Computed values

| Formula | Symmetry | Method | Remark | Compression modulus [GPa] |
|---|---|---|---|---|
| Hf4FeCo | I422 | DFT (r2SCAN) | - | 129 |
| SrCaIr2Fe2Ge4 | C222 | DFT-PBEsol | doubtful: it relaxed to a cell whose proportions differ from the given one's by over 8% | 108 |
| Ta4V2C3As3 | C2/c | DFT (r2SCAN) | - | 212 |
| BaSrCl4 | R-3m | MACE-MPA-0 (machine-learned potential) | - | 30 |
| Sc3Ti2Si3 | P6_3/mcm | DFT (r2SCAN) | - | 100 |
| AlTi3N2 MAX phase | - | DFT (r2SCAN) | - | 194 |
| Y4Si3 | I-43d | DFT (r2SCAN) | - | 73 |
| PtIrSe4 | P2/m | r2SCAN+rVV10 | - | 70 |
| InSn2S4 | Cmmm | r2SCAN+rVV10 | - | 56 |
| thiospinel MgCr2S4 | - | DFT (r2SCAN) | - | 88 |
| C14H12CoF2O6 | P2_1/c | r2SCAN+rVV10 | - | 18 |
| Pd5InSb | P4/mmm | DFT (r2SCAN) | - | 149 |
| MoRu4Co | R3 | DFT-PBEsol | - | 321 |
| BaSr2Ge3S9 | P-1 | r2SCAN+rVV10 | - | 28 |
| Sr3CdIn2 | P4/mmm | DFT-PBEsol | - | 30 |
| Pr4SiSe3 | I4/mmm | r2SCAN+rVV10 | - | 74 |
| Fe6Si2B | P-62m | DFT (r2SCAN) | - | 208 |
| AgHg2AlTe4 | I-42m | DFT (r2SCAN) | - | 43 |
| Rh10SnGe5 | Pm | PET-OMAD-S (machine-learned potential) | - | 186 |
| Pd3Bi2S2 | I213 | DFT (r2SCAN) | - | 72 |
| DyGaO3 | Fddd | DFT (r2SCAN) | - | 166 |
| ErAuPb | F-43m | DFT (r2SCAN) | - | 84 |
| Ag2BiIO6 | R-3 | r2SCAN+rVV10 | - | 135 |
| Mo3Co3Ru2 | Pmm2 | DFT-PBEsol | - | 256 |
| TiCrP | P-62m | DFT (r2SCAN) | - | 208 |
| RbI3 | Pnma | r2SCAN+rVV10 | - | 12 |
| AgCu2F8 | P2_1/c | DFT (r2SCAN) | - | 32 |
| Zn3ScGaO6 | R3m | DFT (r2SCAN) | - | 171 |
| Ba5V5O14 | C2/m | r2SCAN+U | - | 98 |
| V8Mn | I4/mmm | DFT (r2SCAN) | - | 142 |
| CaHgZn2Te4 | I-42m | r2SCAN+rVV10 | - | 41 |
| CrMnNi6 | P4/mmm | DFT (r2SCAN) | - | 195 |